Measured properties

Researchers measured CeRu2Si2 and found that its Sommerfeld coefficient is 350 mJ/(mol K²).
Researchers measured Nb0.9V0.1 and found that its Sommerfeld coefficient is 7.42 mJ/(mol K²).
When SmFe4P12 (polycrystal, filled skutterudite) is measured, the Sommerfeld coefficient is 371 mJ/(mol K²).
Researchers measured PrAg2In (Fm-3m, Heusler) and found that its Sommerfeld coefficient is 6480 mJ/(mol K²).
When USnCo (P-62m, Fe2P type) is measured, the Sommerfeld coefficient is 52.8 mJ/(mol K²).
When Au is measured, the Sommerfeld coefficient is 0.745 mJ/(mol K²).
When U6Mn is measured, the Sommerfeld coefficient is 98.7 mJ/(mol K²).
Researchers measured Nb0.1Mo0.9 and found that its Sommerfeld coefficient is 1.67 mJ/(mol K²).
When NbC0.961 (pressed powder) is measured, the Sommerfeld coefficient is 2.82 mJ/(mol K²).
When Yb2Pt6Ga15 (P63/mmc, hexagonal Sc0.67Fe2Si5 type) is measured, the Sommerfeld coefficient is 25.1 mJ/(mol K²).
When USn3 (Pm-3m, Au3Cu type) is measured, the Sommerfeld coefficient is 168.8 mJ/(mol K²).
Researchers measured Ti0.75Mo0.25 (Im-3m, β (bcc)) and found that its Sommerfeld coefficient is 7 mJ/(mol K²).
When Ta (Im-3m, A2) is measured, the Sommerfeld coefficient is 6.15 mJ/(mol K²).
When URuGa (P-62m, ZrNiAl type, low-temperature C/T, lowest T or extrapolated to 0 K) is measured, the Sommerfeld coefficient is 51.9 mJ/(mol K²).
Researchers measured ZrMn2Zn20 (Fd-3m) and found that its Sommerfeld coefficient is 29.7 mJ/(mol K²).
Researchers measured Ni and found that its Sommerfeld coefficient is 7.4 mJ/(mol K²).